Task: estimate the r²SCAN with HSE06 band edges result for nitrogen incorporated on the oxygen sublattice in RbZn(HSeO3)2Cl [No. 13] (site 4g at 0.25 0.45 0.12, in the growth that favours it most).
Answer: formation energy with the Fermi level at midgap 2.94 eV

Task: estimate the r²SCAN+rVV10 with HSE06 band edges result for vanadium incorporated on the aluminum sublattice in Ba2CaAl2P4 [No. 12] (in the growth that favours it most).
Answer: formation energy with the Fermi level at midgap 0.76 eV

Q: What does r²SCAN with HSE06 band edges give for fluorine incorporated on the sulfur sublattice in La3CuGeS7 [No. 173] (site 6c at 0.11 0.59 0.73, in the growth that favours it most)?
A: The formation energy with the Fermi level at midgap is 1.39 eV.

Q: What does r²SCAN with HSE06 band edges give for Al on Ge's site in BeZnGe2As4 [I-42m] (in the growth that favours it most)?
A: The formation energy with the Fermi level at midgap is 0.19 eV.

Q: What does r²SCAN with HSE06 band edges give for Ca on Cs's site in Cs2I4O11 [P21/c] (site 4e at 0.12 0.25 0.06, in equilibrium with the phases into which the crystal would decompose)?
A: The formation energy with the Fermi level at midgap is 2.39 eV.

Task: estimate the r²SCAN+rVV10 with HSE06 band edges result for samarium incorporated on the cadmium sublattice in AgCd2InSe4 [No. 121] (in the growth that favours it most).
Answer: formation energy with the Fermi level at midgap 1.08 eV

Q: What does r²SCAN+rVV10 with HSE06 band edges give for a radium-site vacancy in Ra2SrSe3 [No. 164] (in the growth that favours it most)?
A: The formation energy with the Fermi level at midgap is 1.32 eV.

Q: What does r²SCAN with HSE06 band edges give for fluorine incorporated on the selenium sublattice in Cu2ZnGeSe2S2 [No. 31] (in the growth that favours it most)?
A: The formation energy with the Fermi level at midgap is 1.49 eV.

Task: estimate the r²SCAN with HSE06 band edges result for nitrogen incorporated on the selenium sublattice in MgSc2Se4 spinel (in the growth that favours it most).
Answer: formation energy with the Fermi level at midgap 1.62 eV

Task: estimate the r²SCAN with HSE06 band edges result for arsenic incorporated on the selenium sublattice in Cu3PSe4 [No. 121] (in the growth that favours it most).
Answer: formation energy with the Fermi level at midgap 0.89 eV

Q: What does r²SCAN with HSE06 band edges give for lithium incorporated on the calcium sublattice in CaIn2O4 [No. 227] (in the growth that favours it most) (remark: further charges may be stable)?
A: The formation energy with the Fermi level at midgap is 1.20 eV.

Task: estimate the r²SCAN with HSE06 band edges result for aluminum incorporated on the zinc sublattice in Zn2OS [No. 122] (in the growth that favours it most).
Answer: formation energy with the Fermi level at midgap 1.06 eV

Q: What does r²SCAN with HSE06 band edges give for an interstitial lithium atom in B1 MgO (in the growth that favours it most)?
A: The formation energy with the Fermi level at midgap is 2.05 eV.

Q: What does r²SCAN with HSE06 band edges give for an interstitial hydrogen atom in LSO (Lu2SiO5) (in the growth that favours it most)?
A: The formation energy with the Fermi level at midgap is 1.16 eV.

Q: What does r²SCAN with HSE06 band edges give for an interstitial hydrogen atom in ordered Hf0.5Ti0.5O2 [No. 13] (in the growth that favours it most)?
A: The formation energy with the Fermi level at midgap is 0.46 eV.

Q: What does r²SCAN with HSE06 band edges give for indium incorporated on the carbon sublattice in 4H-SiC (site 2b at 1/3 2/3 0.44, in the growth that favours it most) (remark: further charges may be stable)?
A: The formation energy with the Fermi level at midgap is 9.10 eV.

Q: What does r²SCAN+rVV10 with HSE06 band edges give for Fe on Sr's site in Sr4As2O [I4/mmm] (site 4c at 0 0.5 0, in the growth that favours it most)?
A: The formation energy with the Fermi level at midgap is 1.51 eV.

Task: estimate the r²SCAN+rVV10 with HSE06 band edges result for the arsenic self-interstitial in Ca2MgAs2 [No. 36] (in the growth that favours it most) (remark: further charges may be stable).
Answer: formation energy with the Fermi level at midgap 1.99 eV

Task: estimate the r²SCAN with HSE06 band edges result for chlorine incorporated on the sulfur sublattice in Ag3AsS4 [No. 31] (site 4b at 0.23 0.66 0.58, in the growth that favours it most).
Answer: formation energy with the Fermi level at midgap 0.93 eV

Q: What does r²SCAN+rVV10 with HSE06 band edges give for an aluminum-site vacancy in AgAlSiSe4 [No. 82] (in the growth that favours it most) (remark: further charges may be stable)?
A: The formation energy with the Fermi level at midgap is 1.31 eV.

Q: What does r²SCAN with HSE06 band edges give for antisite bismuth on the lutetium sublattice in LuBi(BO3)2 [No. 148] (in the growth that favours it most) (remark: further charges may be stable)?
A: The formation energy with the Fermi level at midgap is 0.08 eV.

Q: What does r²SCAN with HSE06 band edges give for chromium incorporated on the tin sublattice in chalcopyrite BeSnAs2 (in the growth that favours it most)?
A: The formation energy with the Fermi level at midgap is 1.22 eV.

Q: What does r²SCAN with HSE06 band edges give for an interstitial hydrogen atom in chalcopyrite BeGeP2 (in the growth that favours it most)?
A: The formation energy with the Fermi level at midgap is 1.93 eV.

Task: estimate the r²SCAN+rVV10 with HSE06 band edges result for a copper-site vacancy in Cu2CdGeTe2Se2 [No. 5] (in the growth that favours it most).
Answer: formation energy with the Fermi level at midgap 0.07 eV